* Fe3Ni2 (#166): PET-OMat-S (machine-learned potential) elastic constant C11 276.7 GPa, elastic constant C12 133.4 GPa, elastic constant C13 82.60 GPa, elastic constant C33 333.9 GPa, elastic constant C44 37.43 GPa
* VPdSi (#129): PBEsol (remark: doubtful: the cell is unstable against strain in DFT) elastic constant C11 181.9 GPa, elastic constant C12 222.5 GPa, elastic constant C13 133.9 GPa, elastic constant C33 272.2 GPa, elastic constant C44 102.3 GPa
* NbW3 (#221), on the lattice of NbIr3: PBEsol (remark: doubtful) elastic constant C11 35.74 GPa
* Na2TaNbO6 (#148): MACE-MPA-0+D3(BJ) (machine-learned potential) elastic constant C11 264.3 GPa, elastic constant C12 84.57 GPa, elastic constant C13 87.12 GPa, elastic constant C33 235.1 GPa, elastic constant C44 -0.20 GPa
* RuRhAgCu (F-43m): MACE-MPA-0 (machine-learned potential) (remark: doubtful: the cell is unstable against strain in DFT) elastic constant C11 142.3 GPa, elastic constant C12 159.2 GPa, elastic constant C44 84.92 GPa
* TiCoIr2 (P4mm): PET-OMat-S (machine-learned potential) (remark: doubtful: the cell is unstable against strain in DFT) elastic constant C11 112.2 GPa, elastic constant C12 330.7 GPa, elastic constant C13 172.9 GPa, elastic constant C33 291.3 GPa, elastic constant C44 78.61 GPa
* MnNiAg2 (#123): MACE-MPA-0 (machine-learned potential) elastic constant C11 102.8 GPa, elastic constant C12 121.0 GPa, elastic constant C13 89.17 GPa, elastic constant C33 168.2 GPa, elastic constant C44 64.35 GPa
* Ni2AgSi (Fm-3m): PET-OMat-S (machine-learned potential) elastic constant C11 167.1 GPa, elastic constant C12 167.9 GPa, elastic constant C44 -14.22 GPa
* ZnO (Cmc21): PBEsol elastic constant C11 202.6 GPa, elastic constant C12 126.3 GPa, elastic constant C13 111.8 GPa, elastic constant C33 216.8 GPa, elastic constant C44 35.32 GPa
* TiCu2Pt (#225): PBEsol (remark: doubtful: the cell is unstable against strain in DFT) elastic constant C11 162.9 GPa, elastic constant C12 213.1 GPa, elastic constant C44 119.0 GPa
* BiAlSb2 (#115): MACE-MPA-0+D3(BJ) (machine-learned potential) (remark: doubtful: the cell is unstable against strain in DFT) elastic constant C11 60.11 GPa, elastic constant C12 28.42 GPa, elastic constant C13 37.85 GPa, elastic constant C33 61.53 GPa, elastic constant C44 -8.67 GPa
* TiPd2 (#139): PBEsol (remark: doubtful: the cell is unstable against strain in DFT) elastic constant C11 183.6 GPa, elastic constant C12 223.4 GPa, elastic constant C13 149.8 GPa, elastic constant C33 256.8 GPa, elastic constant C44 77.76 GPa